* rock-salt PbTe (Fm-3m), neutral Pb vacancy, Pb-rich: r2SCAN+rVV10 ΔEf without atomic relaxation 2.30 eV, Δμ_tot 0.0 μB
* orthorhombic Mn3N (#38), neutral N monovacancy (V_{N}), N-rich growth conditions: DFT (r2SCAN) ΔEf without atomic relaxation 1.53 eV, Δμ_tot 0.0 μB
* hexagonal Cu3Ta7O19 (#176), neutral O monovacancy (V_{O}), 4e (0, 0, 0.16), O-rich environment: DFT (r2SCAN) ΔEf without atomic relaxation 5.61 eV, Δμ_tot 0.0 μB
* monoclinic Ca2Pd2Ga (#15), neutral Pd monovacancy (V_{Pd}), Pd-rich growth conditions: DFT (r2SCAN) ΔEf without atomic relaxation 2.05 eV, Δμ_tot 0.0 μB
* chalcopyrite copper gallium diselenide, neutral Cu monovacancy (V_{Cu}), Cu-rich growth conditions: DFT (r2SCAN) ΔEf without atomic relaxation 0.38 eV
* orthorhombic Y3ScSb2 (#72), neutral Sb monovacancy (V_{Sb}), Sb-rich growth conditions: r2SCAN+rVV10 ΔEf without atomic relaxation 4.75 eV, Δμ_tot 1.6 μB
* trigonal CaAl2C2 (#164), neutral C monovacancy (V_{C}), C-rich growth conditions: DFT (r2SCAN) ΔEf without atomic relaxation 3.42 eV
* monoclinic Zn4V2O9 (#4), neutral O monovacancy (v_{O}), under O-rich growth conditions, 2a site at x = 0.22, y = 0.54, z = 0.23: DFT (r2SCAN) ΔEf without atomic relaxation 4.67 eV, Δμ_tot 0.0 μB
* GaAlN2 (I-42d), neutral N vacancy, N-rich: DFT (r2SCAN) ΔEf without atomic relaxation 5.30 eV, Δμ_tot 1 μB
* tetragonal Y4ScRu5 (#123), neutral Sc monovacancy (V_{Sc}), Sc-rich growth conditions: DFT (r2SCAN) (remark: ends as Ru on Sc's site beside a vacancy of Ru) ΔEf without atomic relaxation 5.63 eV, Δμ_tot 0.0 μB
* monoclinic RuPS (#14), neutral P monovacancy (V_{P}), P-rich growth conditions: DFT (r2SCAN) ΔEf without atomic relaxation 3.64 eV
* rhombohedral magnesium orthotellurate (Mg3TeO6) (#148), neutral Mg monovacancy (V_{Mg}), Mg-rich growth conditions: DFT (r2SCAN) ΔEf without atomic relaxation 10.42 eV, Δμ_tot 2 μB
* monoclinic C2H6BaN8O4 (#15), neutral H monovacancy (V_{H}), 8f site at (0.24, 0.43, 0.59), H-rich conditions: r2SCAN+rVV10 ΔEf without atomic relaxation 3.15 eV, Δμ_tot 1 μB
* filled skutterudite BaPt4Ge12, neutral Ge monovacancy (V_{Ge}), Ge-rich growth conditions: DFT (r2SCAN) ΔEf without atomic relaxation 1.73 eV, Δμ_tot 0.0 μB
* orthorhombic Sr3Au8Ge3 (#58), neutral Ge monovacancy (V_{Ge}), Wyckoff 2d, x = 0, y = 0.5, z = 0.5, germanium-rich growth conditions: DFT (r2SCAN) ΔEf without atomic relaxation 0.88 eV
* hexagonal Ta2V3Si (#194), neutral Si monovacancy (v_{Si}), Si-rich growth conditions: DFT (r2SCAN) (remark: ends as V on Si's site beside a vacancy of V) ΔEf without atomic relaxation 4.60 eV, Δμ_tot 0.0 μB